Calculated properties

At the r²SCAN level, SrAg2S2 (I41/amd) (remark: without LO-TO splitting) shows a highest zone-center phonon frequency of 339 cm⁻¹.

According to MACE-MPA-0 (machine-learned potential), ordered MgSn0.5Si0.5P2 (I-4) (remark: without LO-TO splitting) has a highest zone-center phonon frequency of 408 cm⁻¹.

According to r²SCAN+rVV10, K2CuBr2Cl2 (Fmmm) has a nearest neighbours (Cu–Cl) of 2.25 Å, a nearest neighbours (Cu–Br) of 2.45 Å and a nearest neighbours (K–Cl) of 3.16 Å.

At the HSE06 level, CsK2Cu3C6 (C2/m) shows a volume of 25.3 Å³ per atom.

At the GGA-PBEsol level, MoSi (P4/nmm) shows a density of states within about 0.2 eV of the Fermi level of 0.354 states/eV per atom, a mean Fermi velocity of 4.349 10⁵ m/s, a Drude plasma energy (mean over directions) of 3.756 eV, a Drude plasma energy (in the basal plane) of 3.881 eV, a Drude plasma energy (along c) of 3.495 eV and a resistivity times mean free path, ρλ (mean over directions) of 17.98 10⁻¹⁶ Ω m².

At the r²SCAN level, ScHfCo (C2/m) (remark: metallic, and in good metals electrons carry most of the heat) shows a bulk over shear modulus of 2.27, a longitudinal sound speed of 4.25 km/s, a transverse sound speed of 2.24 km/s, a mean sound speed of 2.51 km/s, a Debye temperature of 281 K and a minimum lattice thermal conductivity of 0.69 W/(m K).

According to r²SCAN with HSE06 band edges, a strontium dopant on a silver site in BaAgP3O9 (P212121) (at the defect's most favorable μ limit) (remark: further charges may be stable) has a formation energy with Fermi level at valence band top (charge +1) of -0.80 eV.

According to rVV10, NbWS3Te (P3m1) has an elastic constant C33 of 65.67 GPa, an elastic constant C44 of 8.90 GPa and a Poisson's ratio (Hill average) of 0.280.

According to r²SCAN, SrPd12P6 (R-3m) has a mean Bader basin volume (Sr) of 21.1 Å³, a mean Bader basin volume (Pd) of 16.7 Å³ and a mean Bader basin volume (P) of 14.6 Å³.

According to rVV10, a neutral calcium vacancy defect in Ca2LaN2 (R-3m) (35-atom cell, chemical potentials of the pure elements) has a formation energy of 2.62 eV.

According to r²SCAN, AuZnSn2 (R3m) has a field gradient Vzz (Zn) of 5.29 ×10²¹ V/m², a field gradient's asymmetry (Zn) of 0.01, a quadrupole coupling size (Zn) of 15.6 MHz and a highest NQR line (Zn) of 4.68 MHz.

According to r²SCAN, Na4Ga2S5 (P21/c) has an energy above hull of 0.0 meV/atom, a cohesive energy of 3.46 eV/atom and a density of 2.69 g/cm³.

At the r²SCAN+rVV10 level, KTiTe2 (R-3m) shows a density of 4.78 g/cm³ and a cohesive energy of 3.74 eV/atom.

At the r²SCAN level, La2Ir3ZnSb4 (P-4m2) shows a quadrupole coupling size (Zn) of 10.3 MHz and a highest NQR line (Zn) of 3.09 MHz.

At the r²SCAN+rVV10 level, Co2ZrGe2 (I4/mmm) (-1.6% (110) biaxial strain) shows a volume of 14.0 Å³ per atom.

According to HSE06, Sr6Ni5O15 (R32) has a sizes of the largest moments within atomic spheres (Ni) of 1.70 μB.